compound; symmetry; system; functional; phonon thermal conductivity κ_ph in grains of size 100 nm [W m-1 K-1]; heat capacity at constant volume (C_v) [MJ/(m³ K)]
monoclinic CuMgP4O12; C2/c; temperature: 300 K; r²SCAN; 1.8; 2.25